Calculated properties

crystal	space group	method	result
hexagonal MnAl6Ga2	P-62m, hexagonal	DFT (LDA)	unit cell volume (Z = 1) 135.4 Å³
orthorhombic InAl2Sb2As	Imm2, orthorhombic	PET-OMAD-S (machine-learned potential)	unit cell volume (Z = 2) 344.0 Å³; volume per atom 28.66 Å³
hexagonal BaCaSn	P-62m, hexagonal	DFT (PBE)	unit cell volume 346.6 Å³; number of formula units Z 3
hexagonal W3OsC2	P-6m2, hexagonal	DFT (r2SCAN)	unit cell volume (Z = 1) 71.88 Å³; volume per atom 11.98 Å³
hexagonal SnGe	P-6m2, hexagonal	PET-OMat-S (machine-learned potential)	unit cell volume 120.2 Å³; number of formula units Z 2
tetragonal Rh5ZnIn4	P4/mmm, tetragonal	DFT (r2SCAN)	unit cell volume (10 atoms) 158.0 Å³
NbRh	P63/mmc	DFT (PBEsol)	unit cell volume (4 atoms) 69.81 Å³; volume per atom 17.45 Å³
Chevrel-phase LiMo6Se8	R-3	DFT (PBEsol)	unit cell volume (hexagonal axes, 45 atoms) 885.3 Å³
tetragonal BaPd4Ga8	I4/mmm, tetragonal	DFT (r2SCAN)	unit cell volume 449.8 Å³; number of formula units Z 2
orthorhombic Cd2HgSnS4	Pmm2, orthorhombic	r2SCAN+SOC	unit cell volume 219.2 Å³; number of formula units Z 1
hexagonal LiCdP	P63mc, hexagonal	optPBE-vdW	unit cell volume 117.6 Å³; number of atoms in the cell 6
orthorhombic WMoSe4	Pmma, orthorhombic	rev-vdW-DF2	unit cell volume 246.8 Å³; number of formula units Z 2